According to r2SCAN, AlCu5Pd4 (P-1) has a D_calc of 9.80 g/cm3, an energy relative to competing phases of 30 meV atom⁻¹, a cohesive energy per atom of 4.26 eV/atom and a density of states at the Fermi level of 0.26 per eV per atom.
At the r2SCAN level, Rh3SnTi2 (P-3m1) (remark: elastically unstable) shows a D_calc of 9.31 g/cm3.
According to r2SCAN, Be2SeS (P-4m2) has a D_calc of 3.40 g/cm3, an energy relative to competing phases of 16 meV atom⁻¹ and a cohesive energy per atom of 4.33 eV/atom.
At the optB86b-vdW level, laitakarite (Bi4Se3) shows a D_calc of 8.34 g/cm3 and a density of states at the Fermi level of 0.06 per eV per atom.
According to r2SCAN, half-Heusler PtSnZr has a D_calc of 10.36 g/cm3, an energy relative to competing phases of -266 meV atom⁻¹ and a cohesive energy per atom of 6.00 eV/atom.
According to r2SCAN, InNi2Ta (Fm-3m) has a D_calc of 11.95 g/cm3, a nearest-neighbor distance averaged over all atoms of 2.652 Å, a unit-cell parameter a of 6.125 Å and an average distance from the Ni site to its 8 nearest neighbors of 2.652 Å.
At the r2SCAN level, As2O7RbSc (P21/c) shows a D_calc of 3.69 g/cm3.
At the r2SCAN level, Fe4KNb2P4 (I4/mmm) shows a D_calc of 5.50 g/cm3, an energy relative to competing phases of 60 meV atom⁻¹, a cohesive energy per atom of 4.76 eV/atom and a density of states at the Fermi level of 0.33 per eV per atom.
At the r2SCAN level, Au6Bi2Si (Fm-3m) (remark: elastically unstable) shows a D_calc of 14.6 g/cm3.
At the r²SCAN+U level, MoO6VY2 (R3) shows a D_calc of 5.65 g/cm3 and an energy relative to competing phases of 54 meV atom⁻¹.
At the r2SCAN level, O6RhTiV (P-421m) shows a D_calc of 5.34 g/cm3, an energy relative to competing phases of 40 meV atom⁻¹ and a cohesive energy per atom of 5.84 eV/atom.
According to r2SCAN, O9Sc2Ti3 (Cmcm) has a D_calc of 3.71 g/cm3 and a cohesive energy per atom of 6.90 eV/atom.